Simulation summary

trigonal Hg3Mg5S7Se [P3m1] | r2SCAN | a-axis lattice constant: 4.112 Å | lattice parameter c: 26.58 Å | density: 4.382 g/cm^3 | average nearest-neighbor distance ⟨dNN⟩: 2.480 Å | shortest center-to-vertex distance in the Se coordination polyhedron: 2.526 Å | longest Se–X distance (X = first-shell neighbor): 2.667 Å
tetragonal Sr3Ge2O7 [I4/mmm] | HSE06 | a-axis lattice constant: 3.821 Å | lattice parameter c: 19.93 Å | density: 5.935 g/cm^3 | average nearest-neighbor distance ⟨dNN⟩: 2.066 Å